Simulation summary

HSE06 run on Cs2Pt3Po4 in C2/m finished: calculated band gap = 1.05 eV
WC run on A15 Ta3Au, (110) biaxial strain, ε = -3% finished: calculated band gap = 0.00 eV [experiment: unstrained Ta3Au (A15, Pm-3n): band gap 0 eV (a metal, no gap)]